First-principles data

* MgBa2O3 (space group Immm, no. 71): r2SCAN+D4 m_e* 0.52 m_e
* EuCaNBr (space group R3m, no. 160): r2SCAN shifted to the HSE06 gap calculated onset energy in excess of the band gap E_g 0.06 eV, direct-transition absorption onset at α = 10 × 10⁴ cm⁻¹ 1.58 eV, coefficient of direct absorption for 589 nm light 26 per μm, ideal solar cell efficiency for a 0.5 μm thick absorber with direct absorption only 30.3 %